Calculated properties

According to DFT-r2SCAN, NaHg6In (space group Cmmm) has an interband ε2 at 3 eV of 11 and an interband ε2 at 5 eV of 2.1.
At the PET-OMat-S (machine-learned potential) level, Tl2HSBr (space group P4mm) shows a lowest optical-branch frequency at the BZ center (negative for an imaginary mode) of -119.8 cm^-1.
According to DFT-r2SCAN, the Ge-on-Ga or Ge-on-In substitutional defect at the interface of In0.5Ga0.5As on (001) InP (0.72×10¹⁴ cm⁻²) has an impurity segregation energy (interface minus bulk InP) of -0.17 eV and an impurity segregation energy (interface minus bulk In0.5Ga0.5As) of 0.07 eV.
At the DFT-r2SCAN level, TmPtGa (space group Pnma) shows a single-crystal elastic constant C11 of 161 GPa, a single-crystal elastic constant C12 of 92.9 GPa, a single-crystal elastic constant C13 of 95.8 GPa, a single-crystal elastic constant C22 of 219 GPa, a single-crystal elastic constant C23 of 117 GPa and a single-crystal elastic constant C33 of 200 GPa.
According to SevenNet-l3i5 (machine-learned potential), Pd8CuAuIn6 (space group I4/mmm) has a formation energy of -0.4 eV/atom.
According to DFT-r2SCAN, YAg5S4 (space group Immm) (remark: elastically unstable) has a single-crystal elastic constant C44 of 12.6 GPa, a single-crystal elastic constant C55 of 8.8 GPa and a single-crystal elastic constant C66 of -16.2 GPa.
At the DFT-r2SCAN level, the (001) face of BaZr2O5 (space group C2/m) shows a surface IP of 4.2 eV.
At the DFT-r2SCAN level, the (011) face of Tb2Ni2Zn (space group Immm) (outermost layer a half-occupied layer of Zn, subsurface Ni) shows a specific surface energy of 1.3 J/m2.